Calculated properties

| Formula | Space group | Case | Method | Result |
|---|---|---|---|---|
| ZnAl2Te4(100)/TiPtSn(100) heterointerface | - | - | r2SCAN+rVV10 with HSE06 band edges | valence offset (film less substrate) -0.55 eV; conduction offset (film less substrate) 0.44 eV |
| Cs2SCl4Br2 | I4/mmm | (101) surface, 11.9 Å film | HSE03 | surface ionization energy 6.43 eV |